Computed values

formula	space group	system	theory	remark	result
rhombohedral Mg₂Hg₂S₃Te	R3m	-	r2SCAN	-	elastic constant C44 12.96 GPa; Poisson's ratio (Hill average) 0.359; longitudinal speed of sound in a polycrystal 3.748 km/s; transverse speed of sound in a polycrystal 1.759 km/s; elastic Debye temperature 196.7 K
monoclinic Li₃ZrV₂S₆	C2/m	-	r2SCAN shifted to the HSE06 gap	-	calculated onset above band gap 0.02 eV; onset of direct absorption at 10 per μm 1.35 eV; direct absorption at 589 nm 1.2 per μm; efficiency of an ideal solar cell 0.5 μm thick by direct absorption 29.5 %
orthorhombic CuPdRhS₄	Imma	-	r2SCAN	-	energy above hull 0.0 meV/atom; cohesive energy 4.09 eV/atom; density 5.53 g/cm³
monoclinic Sb₂O(SO₄)₂	C2/c	(100) face	r2SCAN	-	surface energy 0.18 J/m2
ScCoCuSi2	I-4m2	-	r2SCAN	-	log moment slope with log volume 1.16; hydrostatic bulk modulus 139 GPa
MoPd2Cu	P4/mmm	-	r2SCAN	-	interband ε2 (0.5 eV) 66; interband ε2 (0.75 eV) 60; interband ε2 (1 eV) 44; interband ε2 (1.25 eV) 39; interband ε2 (1.5 eV) 27; interband ε2 (2 eV) 29
KInP2S7	C2	-	r2SCAN	-	electronic permittivity 4.51; refractive index 2.12; birefringence 0.296; reflectance below the gap 0.129; electronic polarisability 36.3 Å³ per formula unit; highest polar longitudinal frequency 631 cm-1
tetragonal CsKGa₂S₄	I422	-	r2SCAN-L	-	mean electron mass 0.48 m_e
orthorhombic Pd₃Cu₃Ga₂	Pmmm	-	r2SCAN	-	bulk modulus 166 GPa
trigonal Ba₅Pt₂O₉	P321	point defect V_Pt, 2d position, fractional coordinates 1/3, 2/3, 0.9	r2SCAN with HSE06 band edges	-	unpaired electrons (charge +1) 1; unpaired electrons (charge 0) 2; unpaired electrons (charge -1) 1; unpaired electrons (charge -3) 1; unpaired electrons (charge -4) 0.00
orthorhombic Pd₅Au₆Sn	Immm	-	r2SCAN	-	plasma frequency 5.22 eV; rms Fermi velocity 7.01 ×10⁵ m/s; resistivity times mean free path 13.6 ×10⁻¹⁶ Ω m²; lowest plasma frequency 5.15 eV; highest plasma frequency 5.34 eV; resistivity times mean free path along best axis 13.3 ×10⁻¹⁶ Ω m²
tetragonal IrPtGa₂	P4/mmm	-	r2SCAN	-	interband ε2 (0.5 eV) 26; interband ε2 (0.75 eV) 21; interband ε2 (1 eV) 14; interband ε2 (1.25 eV) 14; interband ε2 (1.5 eV) 13; interband ε2 (2 eV) 11
tetragonal Ni₄BGe	P4/mmm	-	LAK	-	calculated band gap 0.00 eV
rhombohedral Ba₃S₂	R3̄m	-	r2SCAN+rVV10	-	mean Bader charge (Ba) 1.11 e; mean Bader charge (S) -1.52 e
cubic Tl₂GaSn(AsO₄)₃	P2₁3	temperature: 300	Boltzmann equation in r2SCAN	-	mean lattice thermal conductivity at 300 K by the Boltzmann equation in r2SCAN 1.06 W/(m K); lattice thermal conductivity in its worst direction at 300 K by the Boltzmann equation in r2SCAN 1.06 W/(m K); ratio of the best direction's lattice thermal conductivity to the worst's at 300 K by the Boltzmann equation in r2SCAN 1.00; mean width of the phonons, as a share of their frequency, in r2SCAN at 300 K 4.8 %; share of the lattice thermal conductivity that is tunnelling between modes in r2SCAN at 300 K 62 %
rhombohedral Mg₄CdS₅	R3m	-	HSE06	-	calculated smallest direct gap 3.349 eV
Cu2InAlTe4	I-4	Sn on In's site, in the growth that favours it most	r2SCAN+rVV10 with HSE06 band edges	-	formation energy with Fermi level at valence band top (charge +1) -0.04 eV; formation energy with Fermi level at valence band top (charge 0) 0.77 eV; formation energy with Fermi level at valence band top (charge -1) 1.93 eV
orthorhombic SrLaAgSSe₂	Cmcm	-	r2SCAN	without LO-TO splitting	top optical phonon 242 cm-1
trigonal CsRb₂K(TeO₃)₂	P321	-	r2SCAN shifted to the HSE06 gap	-	refractive index at 589 nm (across c) 1.77; refractive index at 589 nm (along c) 1.68
CaRhBe	P4/nmm	-	vdW-DF3-opt2	-	energy of formation -0.46 eV/atom
triclinic C₈H₉NOS	P1̄	-	r2SCAN+rVV10	-	elastic constant (C44) 10.3 GPa; elastic constant (C55) 7.9 GPa; elastic constant (C66) 7.7 GPa; elastic constant (C14) -2.0 GPa; elastic constant (C15) 0.0 GPa; elastic constant (C16) 2.4 GPa
orthorhombic Y₃MnO₇	C222₁	-	r2SCAN+U	without LO-TO splitting	top optical phonon 683 cm-1
rhombohedral ScI₃ (scandium iodide)	R3̄	point defect Mg_Sc	r2SCAN+rVV10 with HSE06 band edges	further charges may be stable	unpaired electrons (charge 0) 1; unpaired electrons (charge -1) 0.00
rhombohedral Rb₃VTeSe₃	R3m	-	r2SCAN+rVV10	-	mean Bader charge (Rb) 0.80 e; mean Bader charge (V) 1.41 e; mean Bader charge (Te) -1.00 e; mean Bader charge (Se) -0.93 e